DFT results

With PBEsol+DMFT at 600 K with a fixed double counting, we obtain for tetragonal Al1 Ti2 V1 (P4₂/mmc) (double counting: fixed, bands: pbesol, kelvin: 600) a magnetic-ion contribution to the states at the poorer edge of the DMFT gap (0 if there is no gap or a wide band sets it) of 0.00 % and an electronic heat capacity coefficient by DMFT of 26.8 mJ/(mol K²).
Calculations on tetragonal Ge1 Lu1 V1 (I4/mmm) (double counting: fixed, bands: pbesol, kelvin: 600) with PBEsol+DMFT at 600 K with a fixed double counting yield a magnetic-ion contribution to the states at the poorer edge of the DMFT gap (0 if there is no gap or a wide band sets it) of 0.00 % and an electronic heat capacity coefficient by DMFT of 19.5 mJ/(mol K²).
With r²SCAN+DMFT at 600 K with a fixed double counting, we obtain for ZrTi3Nb2Mn12 (P-62m) (double counting: fixed, bands: r2scan, kelvin: 600) a magnetic-ion contribution to the states at the poorer edge of the DMFT gap (0 if there is no gap or a wide band sets it) of 0.00 % and an electronic heat capacity coefficient by DMFT of 137 mJ/(mol K²).
Calculations on TiCo2Be (P4/mmm) with r²SCAN+DMFT at 600 K with a fixed double counting yield a magnetic-ion contribution to the states at the poorer edge of the DMFT gap (0 if there is no gap or a wide band sets it) of 0.00 % and an electronic heat capacity coefficient by DMFT of 4.4 mJ/(mol K²).
With PBEsol+DMFT at 600 K with a fixed double counting, we obtain for orthorhombic C2 Mn1 Y1 (Pnma) (double counting: fixed, bands: pbesol, kelvin: 600) a magnetic-ion contribution to the states at the poorer edge of the DMFT gap (0 if there is no gap or a wide band sets it) of 0.00 % and an electronic heat capacity coefficient by DMFT of 9.6 mJ/(mol K²).
Calculations on cubic C8 Ta1 Ti7 (Fm3̄m) with r²SCAN+DMFT at 600 K with a fixed double counting yield a magnetic-ion contribution to the states at the poorer edge of the DMFT gap (0 if there is no gap or a wide band sets it) of 0.00 % and an electronic heat capacity coefficient by DMFT of 6 mJ/(mol K²).
Calculations on tetragonal Ni2 Sb1 Sc5 (I4/mcm) with PBEsol+DMFT at 600 K with a fixed double counting yield a magnetic-ion contribution to the states at the poorer edge of the DMFT gap (0 if there is no gap or a wide band sets it) of 0.00 % and an electronic heat capacity coefficient by DMFT of 20.24 mJ/(mol K²).
Calculations on tetragonal C1 Cr2 Dy1 Si2 (P4/mmm) with r²SCAN+DMFT at 600 K with a fixed double counting (remark: 4f levels left out) yield a magnetic-ion contribution to the states at the poorer edge of the DMFT gap (0 if there is no gap or a wide band sets it) of 0.00 % and an electronic heat capacity coefficient by DMFT of 15.78 mJ/(mol K²).
With r²SCAN+DMFT at 600 K with a fixed double counting, we obtain for tetragonal Ni1 Pt1 (I4₁/amd) (double counting: fixed, bands: r2scan, kelvin: 600) a magnetic-ion contribution to the states at the poorer edge of the DMFT gap (0 if there is no gap or a wide band sets it) of 0.00 % and an electronic heat capacity coefficient by DMFT of 13.8 mJ/(mol K²). In the lab, Pt0.5Ni0.5 (alloy, disordered fcc, Fm-3m) shows a Sommerfeld coefficient of 12.81 mJ/(mol K²) (polycrystal, disordered, low-temperature specific heat).
With r²SCAN+DMFT at 600 K with a fixed double counting, we obtain for tetragonal Al1 Sn1 V4 (P4/mmm) (double counting: fixed, bands: r2scan, kelvin: 600) a magnetic-ion contribution to the states at the poorer edge of the DMFT gap (0 if there is no gap or a wide band sets it) of 0.00 % and an electronic heat capacity coefficient by DMFT of 11.04 mJ/(mol K²).
Calculations on 211 MAX phase Nb₂AlC with PBEsol+DMFT at 600 K with a fixed double counting yield a magnetic-ion contribution to the states at the poorer edge of the DMFT gap (0 if there is no gap or a wide band sets it) of 0.00 % and an electronic heat capacity coefficient by DMFT of 4.44 mJ/(mol K²). When it is measured, the Sommerfeld coefficient is 6 mJ/(mol K²) (MAX phase, low-temperature heat capacity).
Calculations on triclinic Ge1 Si7 Ti4 (P1̄) with PBEsol+DMFT at 600 K with a fixed double counting yield a magnetic-ion contribution to the states at the poorer edge of the DMFT gap (0 if there is no gap or a wide band sets it) of 0.00 % and an electronic heat capacity coefficient by DMFT of 7 mJ/(mol K²).